First-principles data

According to r²SCAN+U, Sr2CuP2O8 in C2/m has a mean field temperature of 42 K, a Curie Weiss temperature of -43 K, a magnon bandwidth of 22 meV and a fastest magnon speed of 17 km/s.
At the r2SCAN level, CuRhCoNb in F-43m shows a mean field temperature of 284 K and a Curie Weiss temperature of -455 K.